With r²SCAN, we obtain for Mn3AlAs3 (C2221) a theoretical least direct gap of 0.67 eV. Calculations on LaPdGa (P-62m) with r²SCAN yield a mean Bader basin volume (La) of 21.9 Å³, a mean Bader basin volume (Pd) of 23.4 Å³ and a mean Bader basin volume (Ga) of 19.7 Å³. As measured, LaAs (NaCl structure, Fm-3m) has a formation enthalpy of -73 kcal/mol. With r2SCAN+rVV10, we obtain for lanthanum arsenide (LaAs) (Pm-3m) a formation energy of -1.5 eV per atom. With r2SCAN+rVV10, we obtain for AuSb2S2 (P21/m) (remark: has imaginary modes; without LO-TO splitting) a highest zone-center phonon frequency of 321 cm⁻¹. With r2SCAN+rVV10, we obtain for an Os(0001) contact to monolayer ZrS2 a unrelaxed work of separation of 1.70 J/m², a spacing of 2.22 Å, a work function of the contact of 5.39 eV and a change of vacuum level on adding the sheet of -0.0777 eV. Calculations on P63/mmc SrIn2P2(0001)/P-3m1 Ge2Sb2Te5(0001), fit 2 with r2SCAN+rVV10 with HSE06 band edges yield a valence offset (film less substrate) of 0.120 eV and a conduction offset (film less substrate) of 0.789 eV. Calculations on Ga5NP2As2 (R3m) with r²SCAN yield a volume of 19 Å³ per atom. Calculations on C9H5N (P-1) with r2SCAN+D4 yield a hole mass (harmonic mean over directions) of 3.284 m_e. Calculations on KAl(CO3)2 (R-3) (at 300 K) with r²SCAN yield a frequency below which heat is carried in 100 nm grains (50%) of 101 cm-1 and a frequency below which heat is carried in 100 nm grains (90%) of 311 cm-1. Calculations on Sr2Au4Sn3Ge (P-4m2) with r²SCAN yield a field gradient Vzz (Sr) of 1.40 ×10²¹ V/m², a field gradient's asymmetry (Sr) of 0.23, a quadrupole coupling size (Sr) of 10.3 MHz, a highest NQR line (Sr) of 1.72 MHz, a field gradient Vzz (Ge) of -6.85 ×10²¹ V/m² and a field gradient's asymmetry (Ge) of 0.00. As measured, ZnTe (F-43m) has an electron mass of 0.12 m_e (average weighted mass). With r²SCAN, we obtain for ZnTe (F-43m) a density-of-states mass of the electrons of 0.12 mₑ, a density-of-states mass of the holes of 1.57 mₑ, an electrons' least distance to the next band, among the states near their edge of 2.89 eV, an electron mass in the lightest direction of 0.12 mₑ, an electron mass in the heaviest direction of 0.12 mₑ and a distance from the electrons' edge to the other spin's of 0.00 eV. Calculations on a (110) slab of Ni2Sc2O7 (Fd-3m) (terminated by a half layer of O, with a half layer of NiSc, a half layer of O and NiScO3 beneath, from the bulk band edges) with HSE06 yield a surface electron affinity of 5.5 eV. Calculations on Vac_{Cu}^{×} in CuMg2InS4 (I-42m) (Cu-rich) with r²SCAN yield a unrelaxed formation energy of 1.27 eV and a change of net moment of 1 μB. Calculations on CuGaSeS (Cc) with r2SCAN+SOC (remark: The undoped crystal's own electrons and holes change the coefficient by 10 μV/K or more up to 10¹⁸ per cm³ at 900 K, and the second set's often at heavier doping and lower temperature too. Those values hang on the gap, and on giving electrons and holes the same relaxation time. r2SCAN usually makes a gap too narrow. HSE06 gives these bands a gap of 1.72 eV) yield a undoped carriers of each sign (600 K) of 3e+15 per cm³ and a undoped carriers of each sign (900 K) of 1.3e+17 per cm³. Calculations on La on Sr's site in Ba2SrO3 (Immm) (in the growth that favours it most) with r2SCAN with HSE06 band edges (remark: further charges may be stable) yield a formation energy with Fermi level at valence band top (charge +1) of -3.48 eV and a formation energy with Fermi level at valence band top (charge 0) of 0.06 eV. Calculations on Tl3NbS4 (I-43m) with r2SCAN+rVV10 and r2SCAN yield a mean longitudinal polar phonon of 18 meV. With r2SCAN+U, we obtain for Sr2FeAs2O6 (C2/m) a bulk over shear modulus of 1.88, a longitudinal sound speed of 4.58 km/s, a transverse sound speed of 2.55 km/s, a mean sound speed of 2.84 km/s, a Debye temperature of 349 K and a minimum lattice thermal conductivity of 0.92 W/(m K). Calculations on Cu2SOH2 (Pmn21) with GGA-PBEsol (remark: doubtful) yield a lattice constant b of 5.109 Å and a lattice constant c of 5.741 Å. Calculations on Mg2In8Ga (P4/mmm) with r²SCAN yield a reflectance (450 nm) of 88 %, a reflectance (550 nm) of 88 %, a reflectance (633 nm) of 87 % and a reflectance (650 nm) of 87 %. Calculations on HfO2–ZrO2–Y2O3 glass (63.2 mol% HfO2, 33.2 mol% ZrO2, 3.6 mol% Y2O3) with r²SCAN (remark: a learned potential made the glass) yield a static dielectric constant of 20.336. With r²SCAN, we obtain for VNiAs2 (Pnma) a reflectance (450 nm) of 47 %, a reflectance (550 nm) of 49 %, a reflectance (633 nm) of 51 % and a reflectance (650 nm) of 51 %. With DD-RSH-CAM, we obtain for Vac_{Zn} in MgCd2ZnO4 (Imma) (remark: further charges may be stable) a transition level above valence band (+2/-2) of 1.12 eV and a transition level below conduction band (+2/-2) of 1.78 eV. Calculations on YPd8Cu4 (I4/mmm) with r²SCAN yield a nearest neighbours (Cu–Cu) of 2.48 Å, a nearest neighbours (Pd–Cu) of 2.55 Å and a nearest neighbours (Y–Pd) of 3.06 Å. With r2SCAN+SOC, we obtain for LaTiGe3 (P63/mmc) (remark: The undoped crystal's own electrons and holes change the coefficient by 10 μV/K or more up to 10²¹ per cm³ at 300 K, up to 10²¹ at 600 K and up to 10²¹ at 900 K, and the second set's often at heavier doping and lower temperature too. Those values, of which some even have their sign reversed, hang on the overlap, and on giving electrons and holes the same relaxation time. HSE06 gives these bands no gap) a undoped Seebeck coefficient (a, 300 K) of -9 μV/K, a undoped Seebeck coefficient (a, 600 K) of -16 μV/K, a undoped Seebeck coefficient (a, 900 K) of -19 μV/K, a undoped Seebeck coefficient (c, 300 K) of 0 μV/K, a undoped Seebeck coefficient (c, 600 K) of -2 μV/K and a undoped Seebeck coefficient (c, 900 K) of -4 μV/K.